Simulation summary

## orthorhombic Ca5Al2P6 (calcium aluminum phosphide) (space group Pbam, No. 55)
r2SCAN results
S_vib at 50 K: 17 J/(mol K)
S_vib at 100 K: 84 J/(mol K)
S_vib at 200 K: 230 J/(mol K)
S_vib at 298 K: 341 J/(mol K)
S_vib at 600 K: 554 J/(mol K)
S_vib at 1000 K: 716 J/(mol K)

## rhombohedral MnO8S2Sr (space group R-3, No. 148)
r²SCAN+U results
S_vib at 50 K: 19 J/(mol K)
S_vib at 100 K: 71 J/(mol K)
S_vib at 200 K: 162 J/(mol K)
S_vib at 298 K: 233 J/(mol K)
S_vib at 600 K: 395 J/(mol K)
S_vib at 1000 K: 533 J/(mol K)

## tetragonal CsF2 (cesium fluoride) (space group I4/mmm, No. 139)
r2SCAN results
S_vib at 50 K: 23.7 J/(mol K)
S_vib at 100 K: 56.7 J/(mol K)
S_vib at 200 K: 100.2 J/(mol K)
S_vib at 298 K: 128.1 J/(mol K)
S_vib at 600 K: 178.8 J/(mol K)
S_vib at 1000 K: 216.9 J/(mol K)

## rhombohedral Ca3NiTiO6 (calcium nickel titanium oxide) (space group R-3c, No. 167)
r²SCAN+U results
S_vib at 50 K: 10 J/(mol K)
S_vib at 100 K: 50 J/(mol K)
S_vib at 200 K: 145 J/(mol K)
S_vib at 298 K: 227 J/(mol K)
S_vib at 600 K: 396 J/(mol K)
S_vib at 1000 K: 531 J/(mol K)

## monoclinic CN2Rb2 (space group C2/m, No. 12)
r2SCAN results
S_vib at 50 K: 26.5 J/(mol K)
S_vib at 100 K: 66.0 J/(mol K)
S_vib at 200 K: 122.0 J/(mol K)
S_vib at 298 K: 159.0 J/(mol K)
S_vib at 600 K: 231.0 J/(mol K)
S_vib at 1000 K: 289.5 J/(mol K)

## hexagonal La3MnGaS7 (lanthanum manganese gallium sulfide) (space group P63, No. 173)
r2SCAN results
S_vib at 50 K: 41 J/(mol K)
S_vib at 100 K: 127 J/(mol K)
S_vib at 200 K: 278 J/(mol K)
S_vib at 298 K: 385 J/(mol K)
S_vib at 600 K: 586 J/(mol K)
S_vib at 1000 K: 737 J/(mol K)

## rhombohedral Tb7MnBr12 (terbium manganese bromide) (space group R-3, No. 148)
r²SCAN+rVV10 results
S_vib at 50 K: 168 J/(mol K)
S_vib at 100 K: 398 J/(mol K)
S_vib at 200 K: 704 J/(mol K)
S_vib at 298 K: 896 J/(mol K)
S_vib at 600 K: 1240 J/(mol K)
S_vib at 1000 K: 1494 J/(mol K)

## CuInF5 (space group C2/c)
r2SCAN results
S_vib at 50 K: 17.5 J/(mol K)
S_vib at 100 K: 55.3 J/(mol K)
S_vib at 200 K: 127.4 J/(mol K)
S_vib at 298 K: 183.4 J/(mol K)
S_vib at 600 K: 294.7 J/(mol K)
S_vib at 1000 K: 381.5 J/(mol K)

## CsFeMo2O8 (space group P-3)
r²SCAN+U results
S_vib at 50 K: 42 J/(mol K)
S_vib at 100 K: 104 J/(mol K)
S_vib at 200 K: 215 J/(mol K)
S_vib at 298 K: 299 J/(mol K)
S_vib at 600 K: 475 J/(mol K)
S_vib at 1000 K: 619 J/(mol K)

## Ba5(AsO4)3Cl (space group P63/m)
r2SCAN results
S_vib at 50 K: 69 J/(mol K)
S_vib at 100 K: 200 J/(mol K)
S_vib at 200 K: 412 J/(mol K)
S_vib at 298 K: 567 J/(mol K)
S_vib at 600 K: 884 J/(mol K)
S_vib at 1000 K: 1140 J/(mol K)

## orthorhombic Ba3Ga2N4 (barium gallium nitride) (space group Pnna, No. 52)
r2SCAN results
S_vib at 50 K: 33.3 J/(mol K)
S_vib at 100 K: 90.9 J/(mol K)
S_vib at 200 K: 186.3 J/(mol K)
S_vib at 298 K: 257.4 J/(mol K)
S_vib at 600 K: 400.5 J/(mol K)
S_vib at 1000 K: 512.1 J/(mol K)

## tetragonal ZnGaAlS4 (zinc gallium aluminum sulfide) (space group I-4, No. 82)
r2SCAN results
S_vib at 50 K: 15.4 J/(mol K)
S_vib at 100 K: 53.2 J/(mol K)
S_vib at 200 K: 126.7 J/(mol K)
S_vib at 298 K: 183.4 J/(mol K)
S_vib at 600 K: 296.8 J/(mol K)
S_vib at 1000 K: 383.6 J/(mol K)

## Zn4P6N12Se (space group I-43m)
r2SCAN results
S_vib at 50 K: 14 J/(mol K)
S_vib at 100 K: 69 J/(mol K)
S_vib at 200 K: 198 J/(mol K)
S_vib at 298 K: 315 J/(mol K)
S_vib at 600 K: 610 J/(mol K)
S_vib at 1000 K: 872 J/(mol K)

## tetragonal AuInSe2 (gold indium selenide) (space group P42/m, No. 84)
r²SCAN+rVV10 results
S_vib at 50 K: 45.6 J/(mol K)
S_vib at 100 K: 88.0 J/(mol K)
S_vib at 200 K: 146.0 J/(mol K)
S_vib at 298 K: 183.6 J/(mol K)
S_vib at 600 K: 252.0 J/(mol K)
S_vib at 1000 K: 302.8 J/(mol K)

## orthorhombic MgZnO2 (magnesium zinc oxide) (space group Pna21, No. 33)
r2SCAN results
S_vib at 50 K: 4.0 J/(mol K)
S_vib at 100 K: 16.8 J/(mol K)
S_vib at 200 K: 46.4 J/(mol K)
S_vib at 298 K: 73.2 J/(mol K)
S_vib at 600 K: 133.2 J/(mol K)
S_vib at 1000 K: 182.0 J/(mol K)

## RbCaH3 (space group Pm-3m)
r2SCAN results
S_vib at 50 K: 16.0 J/(mol K)
S_vib at 100 K: 39.5 J/(mol K)
S_vib at 200 K: 78.0 J/(mol K)
S_vib at 298 K: 108.0 J/(mol K)
S_vib at 600 K: 175.0 J/(mol K)
S_vib at 1000 K: 232.5 J/(mol K)

## monoclinic PbZrO3 (lead zirconium oxide) (space group Cm, No. 8)
r2SCAN results
S_vib at 50 K: 21.0 J/(mol K)
S_vib at 100 K: 49.5 J/(mol K)
S_vib at 200 K: 100.0 J/(mol K)
S_vib at 298 K: 139.0 J/(mol K)
S_vib at 600 K: 217.5 J/(mol K)
S_vib at 1000 K: 279.5 J/(mol K)

## monoclinic Cu2MgSSiTe3 (space group Cm, No. 8)
r²SCAN+rVV10 results
S_vib at 50 K: 43.2 J/(mol K)
S_vib at 100 K: 109.6 J/(mol K)
S_vib at 200 K: 213.6 J/(mol K)
S_vib at 298 K: 284.8 J/(mol K)
S_vib at 600 K: 418.4 J/(mol K)
S_vib at 1000 K: 519.2 J/(mol K)

## orthorhombic EuF3
r2SCAN results
S_vib at 50 K: 6.4 J/(mol K)
S_vib at 100 K: 26.0 J/(mol K)
S_vib at 200 K: 68.0 J/(mol K)
S_vib at 298 K: 100.4 J/(mol K)
S_vib at 600 K: 165.6 J/(mol K)
S_vib at 1000 K: 215.2 J/(mol K)
measured: standard entropy 108.8 J/(mol K) (orthorhombic, 298 K)

## Th3As4 (space group I-43d)
r²SCAN+rVV10 results
S_vib at 50 K: 32.9 J/(mol K)
S_vib at 100 K: 102.2 J/(mol K)
S_vib at 200 K: 204.4 J/(mol K)
S_vib at 298 K: 270.2 J/(mol K)
S_vib at 600 K: 389.9 J/(mol K)
S_vib at 1000 K: 478.8 J/(mol K)

## tetragonal FK5O16Pr4Si4 (space group I-4, No. 82)
r2SCAN results
S_vib at 50 K: 39 J/(mol K)
S_vib at 100 K: 168 J/(mol K)
S_vib at 200 K: 426 J/(mol K)
S_vib at 298 K: 630 J/(mol K)
S_vib at 600 K: 1071 J/(mol K)
S_vib at 1000 K: 1431 J/(mol K)

## RbAu3Se2 (space group P-3m1)
r²SCAN+rVV10 results
S_vib at 50 K: 84.6 J/(mol K)
S_vib at 100 K: 159.0 J/(mol K)
S_vib at 200 K: 250.8 J/(mol K)
S_vib at 298 K: 308.4 J/(mol K)
S_vib at 600 K: 411.6 J/(mol K)
S_vib at 1000 K: 487.2 J/(mol K)

## monoclinic F2O4Pb2S (space group C2/c, No. 15)
r2SCAN results
S_vib at 50 K: 41.4 J/(mol K)
S_vib at 100 K: 101.7 J/(mol K)
S_vib at 200 K: 191.7 J/(mol K)
S_vib at 298 K: 256.5 J/(mol K)
S_vib at 600 K: 388.8 J/(mol K)
S_vib at 1000 K: 496.8 J/(mol K)

## monoclinic V2Se9 (vanadium selenide) (space group C2/c, No. 15)
r²SCAN+rVV10 results
S_vib at 50 K: 59 J/(mol K)
S_vib at 100 K: 152 J/(mol K)
S_vib at 200 K: 296 J/(mol K)
S_vib at 298 K: 395 J/(mol K)
S_vib at 600 K: 580 J/(mol K)
S_vib at 1000 K: 718 J/(mol K)